Simulation summary

CaHgF5 [C2/c] was studied in r²SCAN, where its nearest neighbours (Hg–F) equals 2.03 Å and its nearest neighbours (Ca–F) equals 2.24 Å.

Within r2SCAN with HSE06 band edges, a vacant S site (Va_S) in PbFCl-type yttrium fluorosulfide (remark: further charges may be stable) is found to have an emission width at 300 K (hole capture at charge +1) of 0.52 eV.

Within r²SCAN, the (0001) surface plane of Co3Hf2Sc2 [R-3m, rhombohedral] (14.0 Å thin film) is found to have a work function of 2.94 eV.

Within r²SCAN, a single sulfur impurity atom in V3B2 [P4/mbm, tetragonal] (remark: it replaces B; with a chemical potential of -1.99 eV for the replaced atom) is found to have a heat of solution from its element of -1.62 eV.

GaAgHf [P-6m2, hexagonal] was studied in r²SCAN, where its reflectance (450 nm) equals 46 %, its reflectance (550 nm) equals 51 %, its reflectance (633 nm) equals 54 % and its reflectance (650 nm) equals 53 %.

Ag3UBr2Cl6 [C2/m] was studied in r2SCAN+U, where its magnetisation equals 0.034 T.

Within GGA-PBEsol, the (116) surface plane of In3Li2Ge3 [I-4m2, tetragonal] is found to have a work function of 4.35 eV.

Within r2SCAN+rVV10, USbTe [P4/nmm, tetragonal] is found to have a mean Bader basin volume (U) of 22.6 Å³, a mean Bader basin volume (Sb) of 28.6 Å³ and a mean Bader basin volume (Te) of 35.2 Å³.

Within r2SCAN+rVV10, HgSbP [C2, monoclinic] is found to have a density of 7.47 g/cm³, a cohesive energy of 2.28 eV/atom and a states at Fermi level of 0.05 per eV per atom.

MgMn2Si4O12 [C2] was studied in r2SCAN+U, where its mean Bader charge (Mg) equals 1.78 e, its mean Bader charge (Mn) equals 1.92 e, its mean Bader charge (Si) equals 3.33 e and its mean Bader charge (O) equals -1.58 e.

Within HSE06+D3, CsBa2SnS4Cl [P21/c] is found to have a theoretical band gap of 3.86 eV. Experimentally, CsBa2SnS4Cl (α, monoclinic) has a band gap of 2.6 eV.

Au2BaP4 [Fddd, orthorhombic] (temp. 300 K) was studied in r²SCAN, where its lattice thermal conductivity (a) equals 4.2 W/(m K), its lattice thermal conductivity (b) equals 4.3 W/(m K) and its lattice thermal conductivity (c) equals 0.69 W/(m K).

Within r²SCAN, TaBa3KO6 [R-3c, rhombohedral] is found to have an electrons per atom (filled shells, K 3p) of 6.0, a band centre from the valence band top (filled shells, K 3p) of -11.97 eV, an electrons per atom (filled shells, Ba 5p) of 5.9, a band centre from the valence band top (filled shells, Ba 5p) of -10.66 eV, an electrons per atom (filled shells, Ta 5d) of 2.4 and a band centre from the valence band top (filled shells, Ta 5d) of -2.69 eV.

Hf2N2Se [P-3m1] (at 300 K) was studied in r²SCAN, where its median speed (heat carriers along the worst direction) equals 1.5 km/s and its median lifetime (heat carriers along the worst direction) equals 16 ps.

PdAgNa2F6 [P1, triclinic] was studied in r²SCAN, where its Curie temperature equals 13 K, its mean field temperature equals 15 K, its Curie Weiss temperature equals 15 K, its magnon bandwidth equals 11 meV, its spin wave stiffness equals 56 meV Å² and its exchange stiffness equals 0.16 pJ/m.

Within r2SCAN+rVV10 with HSE06 band edges, Fm-3m PbTe(100) on Fm-3m NaF(100) is found to have a valence offset (film less substrate) of 4.55 eV and a conduction offset (film less substrate) of -3.90 eV.

PtCu3O4 [Pmna, orthorhombic] was studied in r2SCAN+U+rVV10, where its largest atomic moment equals 0.63 μB, its magnetisation equals 0.00 T and its lead of parallel spins over the best other order equals -27.7 meV per magnetic atom.

Cr2O3 [Ia-3] was studied in r2SCAN+U, where its magnetisation equals 1.39 T.

cubic Ag2O [Pn-3m] was studied in r2SCAN + spin-orbit coupling (remark: The undoped crystal's own electrons and holes change the coefficient by 10 μV/K or more up to 10¹⁹ per cm³ at 300 K, up to 10²⁰ at 600 K and up to 10²⁰ at 900 K, and the second set's often at heavier doping and lower temperature too. Those values, of which some even have their sign reversed, hang on the gap, and on giving electrons and holes the same relaxation time. r2SCAN usually makes a gap too narrow. HSE06 gives these bands a gap of 0.99 eV), where its undoped Seebeck coefficient (300 K) equals -65 μV/K, its undoped Seebeck coefficient (600 K) equals -72 μV/K and its undoped Seebeck coefficient (900 K) equals -63 μV/K.

SrBaSiS4 [P21/m, monoclinic] (temp. 300 K) was studied in r2SCAN+rVV10, where its cubic forces at classical thermal displacements percent of harmonic equals 17, its four phonon percent of heat carrying phonons scattering equals 31 and its tunnelling percent of conductivity equals 25.

Within r²SCAN, a N interstitial defect (N_i) in a-Zr2Al2O7 (avg. over sites, EF = 0 at the VBM, N2 molecule reference) (remark: the same calculation in HSE06 failed its lab check; a learned potential made the glass) is found to have a formation energy (charge +1) of 2.08 eV, a formation energy (charge 0) of 3.52 eV, a formation energy (charge -1) of 5.20 eV, a formation energy (charge -2) of 7.73 eV and a formation energy (charge -3) of 9.74 eV.

Al2AuPtSr [P4/nmm, tetragonal] was studied in r²SCAN, where its interband ε2 (0.5 eV) equals 92, its interband ε2 (0.75 eV) equals 61, its interband ε2 (1 eV) equals 42, its interband ε2 (1.25 eV) equals 34, its interband ε2 (1.5 eV) equals 23 and its interband ε2 (2 eV) equals 12.

Pd4In [C2/m] was studied in r²SCAN, where its unscreened plasma energy of free electrons equals 4.74 eV, its least unscreened plasma energy over polarisations equals 4.17 eV, its plasmonic quality −ε1/ε2 at 633 nm equals 0.58, its sunlight absorbed by an opaque piece equals 34 %, its daylight through a 10 nm film equals 29 % and its width of hyperbolic range equals 0.00 eV.

gamma-MnO(OH) [P21/c] (at 300 K) was studied in r2SCAN+U, where its median free path (heat carriers) equals 44 nm, its median speed (heat carriers) equals 3.9 km/s and its median lifetime (heat carriers) equals 12 ps.